SrWO4 (space group #14), temperature: 300 | Boltzmann equation in r2SCAN+U | lowest directional κL at room temperature (r2SCAN+U, phonon BTE) 0.90 W/m-K | κ_lat anisotropy ratio (max/min) at room temperature from BTE calculations using r2SCAN with a Hubbard U correction 1.50 | mean relative phonon linewidth at room temperature (r2SCAN+U) 3.8 % | proportion of κ_lat carried by intermode tunnelling at room temperature calculated with r2SCAN+U 43 %